{"formula": "cubic Ni₄TiGe₃", "sg": "Im3̄m", "xc": "PET-OMat-S (machine-learned potential)", "unit cell volume [Å³]": 207.1, "number of formula units Z": 2}
{"formula": "CoSb2O6", "sg": "P42/mnm", "xc": "optB86b-vdW", "unit-cell volume [Å³]": 207.4, "number of formula units Z": 2}